Simulation summary

## CuIn₄IrSr₂ [Amm2]
r²SCAN results
strontium 4d density of states at the Fermi energy per eV per strontium atom: 0.39
iridium 5d density of states at the Fermi energy per eV per iridium atom: 0.54
copper 3d density of states at the Fermi energy per eV per copper atom: 0.069
indium 5s density of states at the Fermi energy per eV per indium atom: 0.054
indium 5p density of states at the Fermi energy per eV per indium atom: 0.43

## FeGa2S4 [I-42m]
r²SCAN results
ratio of bulk to shear moduli (K/G): 1.68
P-wave velocity VP: 4.94 km/s
transverse sound velocity: 2.85 km/s
mean sound speed: 3.16 km/s
Debye temperature (ΘD): 341 K
amorphous limit of the lattice thermal conductivity: 0.78 W m⁻¹ K⁻¹

## Ca₇N₆Ti [Ibam]
r²SCAN results
elastic stiffness constant C11: 198 GPa
elastic stiffness constant C12: 47.6 GPa
elastic stiffness constant C13: 53.7 GPa
elastic stiffness constant C22: 175 GPa
elastic stiffness constant C23: 65.2 GPa
elastic stiffness constant C33: 126 GPa

## CuGe₄La₂Zn₃ [P4̄m2]
r²SCAN results
Cu NQCC (absolute value): 9.47 MHz
max. NQR freq. (Cu): 4.73 MHz

## ClF₆HgP [C2]
HSE06 results
theoretical lowest direct bandgap: 3.83 eV
theoretical band-gap energy (incl. SOC): 3.64 eV
theoretical Eg^dir (with SOC): 3.80 eV

## Ag₂GeHgS₃Te [Cm], p-type transport
r²SCAN with spin–orbit coupling results
remark: The undoped crystal's own electrons and holes change the coefficient by 10 μV/K or more up to 10¹⁸ per cm³ at 300 K, up to 10¹⁹ at 600 K and up to 10²⁰ at 900 K, and the second set's often at heavier doping and lower temperature too. Those values, of which some even have their sign reversed, hang on the gap, and on giving electrons and holes the same relaxation time. r2SCAN usually makes a gap too narrow. HSE06 gives these bands a gap of 0.80 eV
thermoelectric power at 900 K and a carrier density of 1e+18 cm⁻³: -92 μV K⁻¹
thermoelectric power at 900 K and a carrier density of 1e+19 cm⁻³: 5 μV K⁻¹
thermoelectric power at 900 K and a carrier density of 1e+20 cm⁻³: 283 μV K⁻¹
thermoelectric power at 900 K and a carrier density of 1e+21 cm⁻³: 126 μV K⁻¹

## BaCuLaTe₃ [Pnma], (101) facet
r²SCAN+rVV10 results
surface EA (semi-local DFT): 4.26 eV
surface ionisation potential from a semi-local functional: 5.26 eV

## Co₂MnSn₃ [Cmmm]
r²SCAN results
net spin moment: 0.00 Bohr magnetons per atom

## AuCuNi [C2/m]
r²SCAN results
distance between nearest nickel atoms: 2.48 Å
distance between nearest copper atoms: 2.53 Å
shortest Ni–Au distance: 2.64 Å

## Pt₃RhSi₄Sr₂ [P4̄m2], neutral vacancy on the Pt sublattice (VPt) (4-fold site), relative to the pure elements, supercell of 30 atoms
PET-OMat-S (machine-learned potential) results
E_f: 2.57 eV

## soddyite (U₂SiO₈·2H₂O), electrons as charge carriers
r²SCAN with spin–orbit coupling results
remark: The electrons are so heavy that they may hop rather than move in bands, which the calculation assumes
max. power factor/τ (T = 300 K): 4.5 ×10¹⁰ W/(m K² s)
max. power factor/τ (T = 600 K): 4.3 ×10¹⁰ W/(m K² s)
max. power factor/τ (T = 900 K): 3.4 ×10¹⁰ W/(m K² s)

## PSe₄Y [P1̄]
r²SCAN+rVV10 results
conduction-band effective mass at 11° from [110]: 0.54 mₑ
conduction-band effective mass at 20° from [11̄0]: 0.67 mₑ
effective mass of electrons at an angle of 18° to the crystallographic c axis: 2.6 mₑ

## LaNi₂Sb₂Sr [P3̄m1]
SevenNet-l3i5 (machine-learned potential) results
remark: without LO-TO splitting
highest-frequency Γ mode without LO–TO splitting: 172 cm-1

## Pd2ZnIn [P4/mmm]
r²SCAN results
ε2 at 0.5 eV excluding the intraband (Drude) term: 35
ε2 at 0.75 eV excluding the intraband (Drude) term: 11
ε2 at 1 eV excluding the intraband (Drude) term: 4.9
ε2 at 1.25 eV excluding the intraband (Drude) term: 2.9
ε2 at 1.5 eV excluding the intraband (Drude) term: 2.3
ε2 at 2 eV excluding the intraband (Drude) term: 3.1

## MnSiZr [Pnma], (100) facet, Zr-terminated, with Mn beneath
r²SCAN results
outward displacement of the outermost Zr atoms relative to the slab centre: -0.23 Å

## Lu₂O₆W [P2/c], (013) facet, terminated by a half layer of O, with O beneath
r²SCAN results
surface formation energy: 1.03 J/m²